Simulation summary

Task: estimate the HSE06 result for Si substituting for Sb (Si_Sb) in ScTiSbO6 (P-31c).
Answer: (0/1−) level relative to the valence band maximum 1.04 eV and (0/1−) level's depth below the conduction band minimum 3.39 eV

Task: estimate the HSE06 result for CsInSnBr4 (I4mm).
Answer: calculated band-gap energy 1.6 eV

Q: What does r2SCAN+rVV10 give for a N interstitial defect (N_i) in Hg2CdTe2S (Cmc21)?
A: The relaxation volume of one N interstitial is 15.4 Å^3 and the change in total magnetization of the cell upon insertion of one N atom is 1.12 μB.

Task: estimate the r2SCAN+rVV10 with HSE06 band edges result for a CaPtF6 (11-20)/PbBrF (001) heterostructure.
Answer: barrier height for holes going from CaPtF6 to PbBrF -1.59 eV